Computed values

When K4SnF3 (I-43m) is calculated with r²SCAN, the unit-cell volume (Z = 8) is 1526 Å³ and the volume per atom is 23.85 Å³.
When BaIrGeO6 (P312) is calculated with GGA-PBEsol (remark: doubtful), the unit-cell volume (Z = 1) is 130.3 Å³.
When NaMnVF6 (P312) is calculated with GGA-PBEsol, the unit-cell volume (9 atoms) is 121.0 Å³.
When MgPb2SeTe2 (I4mm) is calculated with PET-OMat-S (machine-learned potential), the unit-cell volume (12 atoms) is 370.3 Å³.
We ran r2SCAN+rVV10 on CN4ORb2 (Fmm2) and found that its unit-cell volume (32 atoms) is 568.0 Å³.
We ran r2SCAN+rVV10 on AlFe2Si2 (P-3m1) and found that its unit-cell volume is 60.81 Å³, its number of formula units Z is 1 and its volume per atom is 12.16 Å³.
When CoIr6Si7 (P4/mmm) is calculated with r²SCAN, the unit-cell volume is 178.2 Å³ and the number of formula units Z is 1.
When cubic CsGeI3 (Pm-3m) is calculated with r²SCAN, the unit-cell volume is 208.3 Å³ and the number of atoms in the cell is 5.
We ran BEEF-vdW on Al2BiSbTe4 (P2/m) and found that its unit-cell volume is 237.5 Å³ and its number of formula units Z is 1.
We ran GGA-PBEsol on NaIF2 (P63/mmc) and found that its unit-cell volume (Z = 2) is 166.5 Å³ and its volume per atom is 20.81 Å³.
We ran r²SCAN on CoO4Te (P21/c) and found that its unit-cell volume is 133.4 Å³ and its number of formula units Z is 2.
When FeNi3 (Cmmm) is calculated with r²SCAN, the unit-cell volume is 86.88 Å³, the number of formula units Z is 2 and the volume per atom is 10.86 Å³.
We ran PET-OMAD-S (machine-learned potential) on K2CuAuI6 (I4/mmm) and found that its unit-cell volume is 738.6 Å³ and its number of formula units Z is 2.
When InGaPBi (P3m1) is calculated with GGA-PBEsol, the unit-cell volume (4 atoms) is 113.1 Å³.
When As2CaZn2 (P-3m1) is calculated with PET-MAD-S 1.6 (machine-learned potential), the unit-cell volume is 104.2 Å³ and the number of atoms in the cell is 5.
We ran HSE06 on W2Ru5Al (Amm2) and found that its unit-cell volume (16 atoms) is 222.8 Å³.
We ran r²SCAN on La2NiO4 (Fmmm) and found that its unit-cell volume (28 atoms) is 374.8 Å³.
When Hg2PbTe4Zn (P1) is calculated with MACE-MPA-0 (machine-learned potential), the unit-cell volume (16 atoms) is 559.3 Å³ and the volume per atom is 34.96 Å³.
We ran GGA-PBE on Ge2N4PbSi (I-4) and found that its unit-cell volume is 223.3 Å³, its number of atoms in the cell is 16 and its volume per atom is 13.95 Å³.
We ran r²SCAN on N2OTi2 (C2/m) and found that its unit-cell volume is 297.3 Å³ and its number of formula units Z is 6.
We ran r2SCAN+rVV10 on Al4AsS3 (I4/mmm) and found that its unit-cell volume (16 atoms) is 274.9 Å³.
When orthorhombic BiFeO3 is calculated with r2SCAN+U, the unit-cell volume (Z = 4) is 240.4 Å³.
When layered hexagonal MgMoN2 is calculated with r²SCAN, the unit-cell volume is 77.04 Å³, the number of atoms in the cell is 8 and the volume per atom is 9.630 Å³.
When HfMoO8Ti2 (P422) is calculated with GGA-PBE, the unit-cell volume is 123.5 Å³, the number of formula units Z is 1 and the volume per atom is 10.29 Å³.